[DFT (r2SCAN)] HfMn2Al5 [I4/mmm, tetragonal]: principal EFG component Vzz at the Hf site = -1.29 ×10²¹ V/m², EFG asymmetry parameter η at the Hf site = 0.00, magnitude of the Hf quadrupole coupling constant = 105 MHz, highest NQR transition frequency for Hf = 22.5 MHz, principal EFG component Vzz at the Mn site = 3.14 ×10²¹ V/m², EFG asymmetry parameter η at the Mn site = 0.00
[HISS] HfNbC2 [P-6m2, hexagonal]: mean density of states in a window of roughly ±0.2 eV centred on EF = 0.212 states/eV per atom, mean carrier speed at the Fermi energy = 7.707 10⁵ m/s
[DFT (r2SCAN)] Sr4Ir6O19 (110) surface [I23, cubic], top layer O (out of SrO2), then Ir: work function Φ = 5.17 eV
[r²SCAN+rVV10 with HSE06 band edges] chalcopyrite AgAlTe2, I_Te: E_ZPL (hole capture, initial charge 0) = 1.57 eV, Franck-Condon shift dFC for capture of a hole by a center of charge 0 = 0.58 eV, PL peak position for radiative hole capture by the 0 charge state = 0.99 eV, FWHM at 300 K of the luminescence from hole capture by a centre of charge 0 = 0.41 eV
[DFT (r2SCAN)] Nb2RhZn [Pmmm]: principal EFG component Vzz at the Zn site = 3.70 ×10²¹ V/m², EFG asymmetry parameter η at the Zn site = 0.59, magnitude of the Zn quadrupole coupling constant = 10.9 MHz, highest NQR transition frequency for Zn = 3.09 MHz
[DFT (r2SCAN)] monoclinic ZrO2 (11-1) surface, top layer O, then O and O: γ_surf = 1.16 J/m²; vs observed: ZrO2 (monoclinic, P21/c): mean surface energy = 1.9 J/m² (surface enthalpy, derived from calorimetric data)
[r²SCAN+U] AlVBO5 [Pnnm, orthorhombic]: site magnetic moment (max.) = 0.74 μ_B, volume magnetization μ0M = 0.00 T, energy of the lowest non-ferromagnetic order relative to the ferromagnetic state = -7 meV per magnetic atom
[DFT (r2SCAN)] Tl2SrCaF6 [P21/c]: volume per atom = 18.6 A^3/atom
[DFT (LDA)] MgZrCoIn [F-43m], on the lattice of MgZrIrIn: longitudinal wave speed cL in a polycrystal = 4.527 km s⁻¹, shear sound speed (polycrystalline) = 2.292 km s⁻¹, θD from elastic constants = 296.1 K
[r²SCAN+U] BaCeI2Br2 [C2/c, monoclinic] (remark: One compound that might be among its lowest competing phases, Ba9Ce6Br34 (structure by analogy, space group I4/m, with 49 atoms in its primitive cell), went uncalculated, so the energy above the hull may be too low): distance to the convex hull = 2 meV per atom
[r²SCAN with HSE06 band edges] KCuZrS3 [Cmcm, orthorhombic], F_S, site 8f at 0 0.38 0.55, in the growth that favours it most (remark: further charges may be stable): ΔHf (EF = E_VBM + Eg/2) = 0.79 eV
[DFT-PBEsol] WVSi2 [P4mm, tetragonal]: single-crystal elastic constant C13 = 161.1 GPa, single-crystal elastic constant C33 = 423.9 GPa, single-crystal elastic constant C44 = 147.8 GPa, isotropically averaged Drude plasma energy = 3.790 eV, Drude plasma frequency for light polarized in the basal plane = 4.394 eV, bare c-axis plasma frequency ωp,c = 2.115 eV